At the a fit to the RPA's screening (on r²SCAN's bands) level, LiNaTe (space group Pnma) shows a reciprocal screening length of 1.09 Å⁻¹. At the a fit to the RPA's screening (on r²SCAN's bands) level, MgAl3ZrN5 (space group R3m) shows a reciprocal screening length of 1.39 Å⁻¹. According to a fit to the RPA's screening (on r²SCAN's bands), Ba2YInTe5 (space group Cmc21) has a reciprocal screening length of 1.15 Å⁻¹.